Simulation summary

Crystal & Symmetry & System & Theory & Remark & Result \\
\hline
ZnIrY & Pnma, #62 & - & DFT (r2SCAN) & - & interband ε2 (0.5 eV) 45; interband ε2 (0.75 eV) 30; interband ε2 (1 eV) 33; interband ε2 (1.25 eV) 35; interband ε2 (1.5 eV) 27; interband ε2 (2 eV) 25 \\
NbGdSrBaO$_{6}$ & P$\bar{1}$, #2 & - & DFT (r2SCAN) & - & hole mass (at 8° from b) 2.3 m_e; hole mass (at 20° from [10−1]) 2.5 m_e; hole mass (at 4° from [101]) 3.0 m_e \\
AlSc$_{3}$ & Pm$\bar{3}$m, #221 & - & DFT (r2SCAN) & - & Curie Weiss temperature 363 K \\
monoclinic Ti2Ir2BiAs & #6 & v_As center, Wyckoff 1b, (x, y, z) = (0.62, 0.5, 0.39) & r2SCAN with HSE06 band edges & further charges may be stable & zero phonon line (electron capture at charge 0) 0.64 eV; relaxation energy (electron capture at charge 0) 0.12 eV; mean phonon energy (electron capture at charge 0) 22 meV; lower bound on the Huang Rhys factor (electron capture at charge 0) 5.4; classical barrier to nonradiative capture (electron capture at charge 0) 0.57 eV; emission peak if radiative (electron capture at charge 0) 0.52 eV \\